DFT results

Y6In2C (space group Fm-3m, no. 225) by DFT (r2SCAN) → ⟨q_Bader⟩(Y) 1.31 e, ⟨q_Bader⟩(In) -2.39 e, ⟨q_Bader⟩(C) -2.45 e
LaNiGeSi2 (space group I4mm) by DFT (r2SCAN) → ⟨q_Bader⟩(La) 1.51 e, ⟨q_Bader⟩(Ni) -0.70 e, ⟨q_Bader⟩(Ge) -0.62 e, ⟨q_Bader⟩(Si) -0.10 e
Rb2NbI6 (space group C2/m) by r2SCAN+rVV10 → ⟨q_Bader⟩(Rb) 0.85 e, ⟨q_Bader⟩(Nb) 1.67 e, ⟨q_Bader⟩(I) -0.56 e
Ba2ZnRuO6 (space group Fm-3m, no. 225) by DFT (r2SCAN) → ⟨q_Bader⟩(Ba) 1.60 e, ⟨q_Bader⟩(Zn) 1.42 e, ⟨q_Bader⟩(Ru) 2.19 e, ⟨q_Bader⟩(O) -1.14 e
Rh2Ir3Cu (space group C2/c, no. 15) by DFT (r2SCAN) → ⟨q_Bader⟩(Rh) 0.03 e, ⟨q_Bader⟩(Ir) -0.12 e, ⟨q_Bader⟩(Cu) 0.30 e
BaZnOTe (space group Cmcm, no. 63) by r2SCAN+rVV10 → ⟨q_Bader⟩(Ba) 1.47 e, ⟨q_Bader⟩(Zn) 0.87 e, ⟨q_Bader⟩(O) -1.38 e, ⟨q_Bader⟩(Te) -0.96 e
Y4MgIr (space group F-43m, no. 216) by DFT (r2SCAN) → ⟨q_Bader⟩(Y) 1.04 e, ⟨q_Bader⟩(Ir) -3.01 e
Ni5Ga2Sn (space group I4/mmm, no. 139) by DFT (r2SCAN) → ⟨q_Bader⟩(Ni) -0.23 e, ⟨q_Bader⟩(Ga) 0.32 e, ⟨q_Bader⟩(Sn) 0.52 e
Ag2InGaSe4 (space group I-4) by r2SCAN+rVV10 → ⟨q_Bader⟩(Ag) 0.33 e, ⟨q_Bader⟩(In) 1.15 e, ⟨q_Bader⟩(Ga) 1.09 e, ⟨q_Bader⟩(Se) -0.72 e
Mg5Ni3 (space group C2/c, no. 15) by DFT (r2SCAN) → ⟨q_Bader⟩(Mg) 1.47 e, ⟨q_Bader⟩(Ni) -2.45 e
Fr2CuCl5 (space group I4mm, no. 107) by r2SCAN+rVV10 → ⟨q_Bader⟩(Fr) 0.88 e, ⟨q_Bader⟩(Cu) 1.01 e, ⟨q_Bader⟩(Cl) -0.56 e
Ir2Ga2Si (space group P-3m1, no. 164) by DFT (r2SCAN) → ⟨q_Bader⟩(Ir) -1.34 e, ⟨q_Bader⟩(Ga) 0.73 e, ⟨q_Bader⟩(Si) 1.22 e